Calculated properties

r2SCAN+U run on Ba2MnO4 (space group I4/mmm), at 300 K finished: phonon thermal conductivity (κph) = 5.9 W/m·K, lattice thermal conductivity κl in the absence of isotopic disorder = 5.9 W/m·K, lattice thermal conductivity κL for 100 nm grains = 4.4 W/m·K, phonon thermal diffusivity Dph = 2.5 mm²/s, constant-volume heat capacity = 2.38 MJ/(m³ K), heat-capacity-weighted anharmonic linewidth (% of frequency) = 3.2
r2SCAN run on MnZr2Sc (space group I4/mmm, no. 139) finished: site-averaged Mn spin moment (incl. induced contributions) = 3.07 Bohr magnetons